First-principles data

Mg<sub>3</sub>Ag<sub>2</sub>Au intermetallic (P-3m1, No. 164)
functional: r2SCAN meta-GGA
E_above_hull: 0.0 meV/atom
cohesive energy per atom: 2.74 eV atom⁻¹
DOS at the Fermi level: 0.26 per eV per atom
bare Sommerfeld coefficient: 3.66 mJ/(mol K²)
crystallographic density D<sub>x</sub>: 7.56 g/cc
formation energy with SOC: -0.365 eV atom⁻¹

Pd4Cu3 (C2/m)
functional: r2SCAN meta-GGA
E_above_hull: 90 meV/atom
cohesive energy per atom: 4.03 eV atom⁻¹
DOS at the Fermi level: 0.67 per eV per atom
bare Sommerfeld coefficient: 11.06 mJ/(mol K²)
crystallographic density D<sub>x</sub>: 10.59 g/cc